r²SCAN+rVV10 with HSE06 band edges predicts that a substitutional potassium impurity at the barium site in Ba2SeS in R-3m, No. 166 (defect formation energy minimized over growth conditions) (remark: further charges may be stable) has a formation energy ΔEf with the Fermi level at the center of the bandgap of -0.05 eV.
r²SCAN with HSE06 band edges gives a substitutional antimony impurity at the germanium site in Be2Ge2As3P in C2, No. 5 (defect formation energy minimized over growth conditions) a formation energy ΔEf with the Fermi level at the center of the bandgap of 1.08 eV.
r²SCAN+rVV10 with HSE06 band edges predicts that a gallium-site vacancy in AlGaBaTe4 in P4/nbm, No. 125 (defect formation energy minimized over growth conditions) (remark: further charges may be stable) has a formation energy ΔEf with the Fermi level at the center of the bandgap of 2.05 eV.
r²SCAN with HSE06 band edges predicts that a substitutional tin impurity at the bismuth site in Bi2(SeO3)3 (bismuth(III) selenite) in P2_1/c, No. 14 (4e position (0.33, 0.13, 0.69), grown under conditions most conducive to this defect) has a formation energy ΔEf with the Fermi level at the center of the bandgap of 1.69 eV.
r²SCAN+rVV10 with HSE06 band edges predicts that an oxygen-site vacancy in Be(H2PO2)2 (beryllium phosphinate) in P4_12_12, No. 92 (8b position, fractional coordinates 0.06, 0.71, 0.97, equilibrated with the material's decomposition products) (remark: further charges may be stable) has a formation energy ΔEf with the Fermi level at the center of the bandgap of 1.33 eV.
r²SCAN+rVV10 with HSE06 band edges predicts that P on Si's site in Tb2SiCl2 in P-3m1 (in the growth that favours it most) (remark: Its formation energy is below zero at every Fermi level, so either the crystal takes up this defect in bulk, or a competing phase that would limit it isn't listed) has a formation energy ΔEf with the Fermi level at the center of the bandgap of -0.27 eV.
r²SCAN with HSE06 band edges predicts that a substitutional lithium impurity at the cadmium site in GaCdPS in R3m, No. 160 (defect formation energy minimized over growth conditions) (remark: further charges may be stable) has a formation energy ΔEf with the Fermi level at the center of the bandgap of 0.42 eV.
r²SCAN with HSE06 band edges predicts that interstitial Mg in Dy2O3 in Ia-3 (in the growth that favours it most) has a formation energy ΔEf with the Fermi level at the center of the bandgap of -0.17 eV.
r²SCAN+rVV10 with HSE06 band edges gives a substitutional aluminum impurity at the zinc site in ZnCdTe2 in R3m, No. 160 (defect formation energy minimized over growth conditions) a formation energy ΔEf with the Fermi level at the center of the bandgap of 0.09 eV.
r²SCAN with HSE06 band edges gives an oxygen-site vacancy in MgBi2O5 in Pbca, No. 61 (equilibrated with the material's decomposition phases, lattice site 8c (0.03, 0.68, 0.69)) (remark: further charges may be stable) a formation energy ΔEf with the Fermi level at the center of the bandgap of 1.08 eV.
r²SCAN with HSE06 band edges predicts that a substitutional phosphorus impurity at the arsenic site in RuVAs in F-43m, No. 216 (defect formation energy minimized over growth conditions) has a formation energy ΔEf with the Fermi level at the center of the bandgap of 0.58 eV.
r²SCAN with HSE06 band edges predicts that an indium-site vacancy in In2O5P in P-1, No. 2 (Wyckoff position 2i (0.07, 0.29, 0.01), at the chemical potential limit that most favours the defect) (remark: further charges may be stable) has a formation energy ΔEf with the Fermi level at the center of the bandgap of 3.15 eV.
r²SCAN with HSE06 band edges predicts that a substitutional magnesium impurity at the indium site in InZn3CuS5 in P1, No. 1 (1a (0.5, 0.06, 0.8), allowed μi giving the lowest defect ΔHf) has a formation energy ΔEf with the Fermi level at the center of the bandgap of 0.05 eV.
r²SCAN with HSE06 band edges predicts that Pr on Zn's site in Zn5SeS4 in I-4m2 (site 4e at 0 0 0.4, in the growth that favours it most) has a formation energy ΔEf with the Fermi level at the center of the bandgap of 1.51 eV.
r²SCAN with HSE06 band edges predicts that interstitial H in GaAlN2 in P3m1 (in the growth that favours it most) has a formation energy ΔEf with the Fermi level at the center of the bandgap of 2.18 eV.
r²SCAN with HSE06 band edges gives a substitutional lithium impurity at the zinc site in 4H-zinc monosulfide (2b site (1/3, 2/3, 0.25), under the growth conditions most favorable for the defect) (remark: further charges may be stable) a formation energy ΔEf with the Fermi level at the center of the bandgap of -0.17 eV.
r²SCAN+rVV10 with HSE06 band edges gives a substitutional aluminum impurity at the zinc site in ZnMg4Se5 in R3m, No. 160 (defect formation energy minimized over growth conditions) (remark: further charges may be stable) a formation energy ΔEf with the Fermi level at the center of the bandgap of -0.40 eV.
r²SCAN with HSE06 band edges gives a hydrogen interstitial defect in CaV2O6 (calcium metavanadate) in C2/m, No. 12 (defect formation energy minimized over growth conditions) a formation energy ΔEf with the Fermi level at the center of the bandgap of -0.29 eV.
r²SCAN with HSE06 band edges predicts that a substitutional aluminum impurity at the tin site in stannite copper zinc tin sulphide (defect formation energy minimized over growth conditions) has a formation energy ΔEf with the Fermi level at the center of the bandgap of 0.36 eV.
r²SCAN with HSE06 band edges gives S on N's site in NaPO3NH3 in P63 (in equilibrium with the phases into which the crystal would decompose) a formation energy ΔEf with the Fermi level at the center of the bandgap of 2.03 eV.
r²SCAN with HSE06 band edges predicts that Sn vacancy in Zn2SnSiAs4 in I-4 (in the growth that favours it most) (remark: further charges may be stable) has a formation energy ΔEf with the Fermi level at the center of the bandgap of 2.28 eV.
r²SCAN with HSE06 band edges gives a phosphorus-on-gallium antisite in zincblende gallium monophosphide (defect formation energy minimized over growth conditions) a formation energy ΔEf with the Fermi level at the center of the bandgap of 1.95 eV.
r²SCAN with HSE06 band edges predicts that a substitutional nitrogen impurity at the oxygen site in MgLa2GeO6 in R-3, No. 148 (defect formation energy minimized over growth conditions) has a formation energy ΔEf with the Fermi level at the center of the bandgap of 2.00 eV.
r²SCAN with HSE06 band edges gives a substitutional nitrogen impurity at the oxygen site in Nd(SO4)(OH) (neodymium sulfate hydroxide) in P2_1/c, No. 14 (4e position (0.2, 0.07, 0.95), grown under conditions most conducive to this defect) a formation energy ΔEf with the Fermi level at the center of the bandgap of 2.57 eV.